DFT results

crystal, space group, theory, result, observed
NbSi4W, P4/mmm, PET-OMAD-S (machine-learned potential), entropy (298.15 K) 135.72 J/(mol K), -
Cu2NiZn, P4/mmm, PET-OMAD-S (machine-learned potential), lowest zone-center optical phonon frequency (negative if imaginary) 167.2 cm^-1; mean linear thermal expansivity at 300 K 14.43 ×10⁻⁶ K⁻¹; thermodynamic Grüneisen parameter γth at 300 K 2.011; heat capacity at 300 K under constant pressure 96.08 J/(mol K); entropy (298.15 K) 123.36 J/(mol K), -
CN2Ni2O, P-6m2, "PET-OMat, harmonic (on a structure that the potential relaxed and DFT didn't)", edge ratio ν_high/ν_low of the lowest-lying vibrational band gap predicted by an ML potential (1 for a gapless spectrum) 1.39; zero-point energy from a machine-learned potential 87.6 meV/atom; vibrational entropy at 298 K by a learned potential 106.2 J/(mol K); harmonic heat capacity at 298 K by a learned potential 108.0 J/(mol K), -
CaF2, Fm-3m, PET-OMAD-S (machine-learned potential), lowest zone-center optical phonon frequency (negative if imaginary) 250.1 cm^-1; mean linear thermal expansivity at 300 K 19.36 ×10⁻⁶ K⁻¹; thermodynamic Grüneisen parameter γth at 300 K 1.767; heat capacity at 300 K under constant pressure 67.83 J/(mol K); entropy (298.15 K) 69.48 J/(mol K), "linear thermal expansion coefficient 18.9 10⁻⁶/K (300 K), Grüneisen parameter 1.833 (fluorite, 298 K, pulse ultrasonic), heat capacity 66.9 J/(mol K) (fluorite, single crystal, 296.5 K), standard entropy 68.9 J/(mol K) (fluorite, 298.15 K)"